Simulation summary

Crystal & Symmetry & Functional & Result \\
\hline
orthorhombic CaPtAl$_{4}$ & Cmcm & PET-OMAD-S (machine-learned potential) & unit-cell volume (24 atoms) 444.3 Å³ \\
monoclinic TaNbO$_{5}$ & Pm & DFT (PBE) & cell volume 98.72 Å³; number of formula units Z 1 \\
orthorhombic Nb$_{3}$SiTe$_{6}$ & Pnma & r2SCAN+D4 & unit cell volume 1057 Å³; number of atoms in the cell 40 \\
AgAlTeS & I212121 & r2SCAN meta-GGA & unit-cell volume 409.8 Å³; number of formula units Z 4; volume per atom 25.61 Å³ \\
tetragonal In$_{6}$AlBN$_{8}$ & P$\bar{4}$2m & GFN1-xTB (tight binding) & unit cell volume 239.2 Å³; number of formula units Z 1 \\
trigonal Li$_{3}$CoFe$_{5}$F$_{18}$ & P321 & r2SCAN+U & volume of the unit cell 304.0 Å³; number of formula units Z 1 \\
MnCo2Pt3Ni2 & P4mm & DFT (PBEsol) & unit cell volume 99.11 Å³; number of atoms in the cell 8 \\
orthorhombic K$_{2}$Li$_{2}$TiS$_{4}$ & Ccce & HSEsol & unit cell volume 815.8 Å³; number of atoms in the cell 36 \\
orthorhombic SrSn$_{4}$Se$_{5}$ & Immm & PET-OMAD-S (machine-learned potential) & volume of the unit cell 543.6 Å³; number of atoms in the cell 20; volume per atom 27.18 Å³ \\
tetragonal KNaIn$_{2}$Te$_{4}$ & I422 & r2SCAN+rVV10 & volume of the conventional unit cell (16 atoms) 518.9 Å³ \\
triclinic TaMo$_{4}$ & P$\bar{1}$ & HSE06 hybrid DFT & cell volume 79.27 Å³; number of formula units Z 1 \\
tetragonal CuFeBi & P4/nmm & r2SCAN meta-GGA & unit cell volume (Z = 2) 105.4 Å³; volume per atom 17.57 Å³ \\
rhombohedral Sn$_{5}$SSe$_{3}$Te & R3m & HSE06 hybrid DFT & unit cell volume (hexagonal axes) 842.7 Å³; number of formula units Z 3; volume per atom 28.09 Å³ \\
tetragonal ZnHfTe & P4/nmm & r2SCAN+rVV10 & volume of the unit cell (Z = 2) 126.9 Å³; volume per atom 21.15 Å³ \\
cubic HgZn$_{2}$Sn & F$\bar{4}$3m & DFT (PBEsol) & unit cell volume 324.4 Å³; number of atoms in the cell 16; volume per atom 20.27 Å³ \\
ZrSi5N8 & Pm & PET-OMAD-S+D3(BJ) (machine-learned potential) & cell volume 158.3 Å³; number of formula units Z 1; volume per atom 11.30 Å³ \\
HfTaN3 & R-3 & r2SCAN meta-GGA & cell volume (hexagonal axes) 360.9 Å³; number of formula units Z 6; volume per atom 12.03 Å³ \\
Pd5RuGe3 & Amm2 & DFT (PBEsol) & unit cell volume 265.5 Å³; number of formula units Z 2 \\
tetragonal LaRe$_{2}$B$_{2}$ & I4/mmm & r2SCAN meta-GGA & volume of the unit cell (Z = 2) 171.9 Å³ \\
rhombohedral CaCu$_{4}$S$_{3}$ & R$\bar{3}$m & r2SCAN meta-GGA & unit cell volume (hexagonal axes, 24 atoms) 382.6 Å³ \\
NdMn4Si2 & Cmmm & r2SCAN meta-GGA & cell volume (14 atoms) 240.8 Å³; volume per atom 17.20 Å³ \\
tetragonal InAlN$_{2}$ & I$\bar{4}$2d & r2SCAN meta-GGA & cell volume V 203.6 Å³; number of atoms in the cell 16 \\
monoclinic NaZnBO$_{3}$ & C2/c & r2SCAN meta-GGA & unit cell volume (Z = 4) 240.8 Å³ \\
trigonal Mo$_{2}$S$_{3}$Te & P3m1 & r2SCAN+rVV10 & unit cell volume 117.7 Å³; number of formula units Z 1 \\
tetragonal BaMgAg$_{2}$Si & I$\bar{4}$m2 & DFT (PBEsol) & unit-cell volume 229.6 Å³; number of formula units Z 2 \\
orthorhombic In$_{3}$Sb$_{2}$As & C222$_{1}$ & SevenNet-l3i5 (machine-learned potential) & volume of the unit cell (Z = 4) 820.2 Å³ \\
cubic SrIrAs & P2$_{1}$3 & r2SCAN+rVV10 & unit cell volume 276.5 Å³; number of atoms in the cell 12 \\
monoclinic SnPb$_{7}$S$_{2}$Se$_{6}$ & Pm & rev-vdW-DF2 & unit cell volume (16 atoms) 456.4 Å³; volume per atom 28.53 Å³ \\
orthorhombic Pt$_{2}$InGe & Pmmn & r2SCAN meta-GGA & unit cell volume (Z = 2) 148.2 Å³; volume per atom 18.53 Å³ \\
orthorhombic Ta$_{2}$O$_{5}$ & Pmmn & r2SCAN meta-GGA & unit cell volume (Z = 2) 193.5 Å³ \\
tetragonal CaWO$_{4}$ & - & optB88-vdW & volume of the unit cell (Z = 4) 317.9 Å³ \\
tetragonal SrIn$_{2}$Al$_{2}$ & I4/mmm & r2SCAN meta-GGA & cell volume V (10 atoms) 254.7 Å³ \\